First-principles data

monoclinic Ga<sub>2</sub>Se<sub>2</sub>S [Cc, no. 9]
functional: r²SCAN
minimum Ga–Se interatomic distance: 2.33 angstrom
minimum Ga–S interatomic distance: 2.34 angstrom

trigonal B<sub>2</sub>Al<sub>2</sub>NP<sub>3</sub> [P3m1, no. 156], -1% uniaxial strain along [11-20]
functional: r²SCAN
average strain perpendicular to the loading direction: 0.150 %

hexagonal Sc<sub>3</sub>PtAl<sub>3</sub>Ge<sub>2</sub> [P-62m, no. 189]
functional: r²SCAN
SC gap: 0.50 meV
superconducting gap spread: 79 %
London penetration depth λ<sub>L</sub>: 80 nm
coherence length ξ: 97 nm
renormalized Sommerfeld coefficient γ<sub>0</sub>(1 + λ<sub>ep</sub>): 16 mJ/(K² mol of formula units)
total DOS at the Fermi level (both spins): 0.47 per eV per atom

cubic SmRh<sub>3</sub>C [Pm-3m, no. 221]
functional: r²SCAN
bulk modulus K: 208 GPa

tetragonal Cd<sub>3</sub>MnFe<sub>4</sub>Ga<sub>4</sub>S<sub>16</sub> [P-42m, no. 111]
functional: r²SCAN
D<sub>calc</sub>: 3.78 g cm⁻³
energy relative to competing phases: 39 meV per atom
crystal binding energy relative to isolated atoms: 3.71 eV per atom

monoclinic Ge<sub>2</sub>SiS<sub>4</sub> [P2<sub>1</sub>/c, no. 14]
functional: r2SCAN+rVV10 and r2SCAN
position of the strongest infrared absorption band: 511 cm^-1
maximum IR mode intensity: 529 km/mol
infrared intensity sum: 2795 km/mol
maximum polar LO phonon wavenumber: 578 cm^-1

orthorhombic C<sub>7</sub>H<sub>8</sub>IN [P2<sub>1</sub>2<sub>1</sub>2<sub>1</sub>, no. 19]
functional: r2SCAN+rVV10
5p orbital population per I atom (occupied states): 4.9
DOS-weighted average of E − E<sub>VBM</sub> over occupied I 5p states: -2.26 eV

Fd-3m HfMo2(110) on Im-3m W(110)
functional: r2SCAN+rVV10
work of separation (WoS): 5.42 J/m2
d<sub>min</sub> (film–substrate): 2.67 angstrom
contact potential difference Φ(HfMo<sub>2</sub>) − Φ(W): -1.12 eV

tetragonal BaCa<sub>5</sub> [P4/mmm, no. 123]
functional: r²SCAN
shear elastic modulus: 7.5 GPa
modulus of elasticity in tension: 19.3 GPa
Poisson's coefficient ν: 0.29
D<sub>calc</sub>: 2.01 g cm⁻³
K: 15.5 GPa
universal anisotropy: 2.4

zircon-type scandium arsenate, Si-for-As substitution (SiAs)
functional: r2SCAN with HSE06 band edges
remark: further charges may be stable
(−1/0) thermodynamic transition level above the valence band edge: 1.41 eV
(−1/0) thermodynamic transition level below the conduction band edge: 4.59 eV

amorphous titanium-oxygen (33.3 at.% Ti and 66.7 at.% O), Mg-for-Ti substitution (MgTi), mean over sites
functional: HSE06
remark: this method missed its lab check; a learned potential made the glass
vertical transition level (-1 → -2) relative to the valence band maximum: 3.17 eV
E<sub>CBM</sub> − ε<sub>vert</sub>(-1→-2): 1.08 eV

orthorhombic RbVF<sub>4</sub> [Cmmm, no. 65]
functional: r2SCAN+U
rubidium electric field gradient (V<sub>zz</sub>): 1.60 ×10²¹ V/m²
EFG asymmetry parameter η at the Rb site: 0.04
modulus of the rubidium nuclear quadrupole coupling e²Qq/h: 5.15 MHz
highest Rb NQR frequency: 2.58 MHz
vanadium electric field gradient (V<sub>zz</sub>): -6.97 ×10²¹ V/m²
EFG asymmetry parameter η at the V site: 0.88

Nb–ZnS (110) interface
functional: r²SCAN
interface energy per unit area: 0.14 J/m2

monoclinic Ac<sub>2</sub>Zr<sub>2</sub>TaNbO<sub>12</sub> [P2, no. 3]
functional: PBE0
net magnetic moment μ: 0.00 μB per atom

rhombohedral BaSb<sub>2</sub>Ga<sub>2</sub>O<sub>7</sub> [R32, no. 155]
functional: r²SCAN
atomic volume: 18.1 Å^3/atom

monoclinic Ag<sub>4</sub>CdSi<sub>2</sub>S<sub>7</sub> [Cc, no. 9]
functional: r2SCAN with spin–orbit coupling
Seebeck coefficient along the maximum-conductivity direction at zero doping and T = 900 K: -879 uV/K
zero-doping Seebeck coefficient at 900 K in the second most conductive principal direction: -634 uV/K
thermopower S at 900 K (undoped, direction of third-highest electrical conductivity): -848 uV/K